DFT results

We ran DFT (r2SCAN) on tetragonal NiSi6Ti2 (I4/mmm) and found that its unit cell volume (Z = 2) is 272.0 Å³.
We ran DFT-PBEsol on SrPbSn2O6 (R3) and found that its unit cell volume (hexagonal axes) is 449.3 Å³ and its number of formula units Z is 3.
We ran DFT (r2SCAN) on orthorhombic tin(IV) oxide (SnO2) (Pbcn) and found that its unit cell volume (Z = 12) is 432.4 Å³.
When cubic In3S4 (Fd-3m) is calculated with SevenNet-0 (machine-learned potential), the unit cell volume (Z = 8) is 1418 Å³ and the volume per atom is 25.32 Å³.